Computed values

LuF<sub>3</sub> (space group P6<sub>3</sub>/mmc) by r2SCAN -> volume of the unit cell 88.66 Å³, number of atoms in the cell 8
In<sub>2</sub>Ga<sub>2</sub>Sb<sub>3</sub>As (space group P3m1) by HSE03 -> volume of the unit cell 245.0 Å³, number of formula units Z 1
RbTe (space group Pbam) by LDA -> volume of the unit cell (8 atoms) 283.6 Å³, volume per atom 35.44 Å³
BaAl<sub>2</sub>HfO<sub>6</sub> (space group I-42m) by PBEsol -> volume of the unit cell (20 atoms) 213.6 Å³, volume per atom 10.68 Å³